DFT results

Pr3Si2O8Cl (space group C2/c) by r2SCAN meta-GGA => bulk modulus B 114 GPa
Au9CuNi2 (space group Cmmm) by EAM (force field) => bulk modulus B 153 GPa
NbWAu8 (space group Cmmm) by PET-MAD-S 1.6 (machine-learned potential) => bulk modulus B 132 GPa
Sn2Si3Ge3 (space group Pm) by PET-OMat-S (machine-learned potential) => bulk modulus B 58 GPa
Tl4Ni7(PO4)6 (space group Cm) by r²SCAN+U => bulk modulus B 100 GPa
Nb2Cu (space group I4/mmm) by r2SCAN meta-GGA => bulk modulus B 176 GPa
TcRh (space group Pmma) by r2SCAN meta-GGA => bulk modulus B 317 GPa
LaAu2Al4Ge (space group P4/nmm) by r2SCAN meta-GGA => bulk modulus B 105 GPa
BaLaAg2Sb2 (space group P-3m1) by r²SCAN+rVV10 => bulk modulus B 56 GPa
Ti3Co2Ga3 (space group P-62m) by r2SCAN meta-GGA => bulk modulus B 145 GPa
Ca2Mg17 (space group R-3m) by r2SCAN meta-GGA => bulk modulus B 35 GPa
Ti2CSb (space group P63/mmc) by r2SCAN meta-GGA => bulk modulus B 146 GPa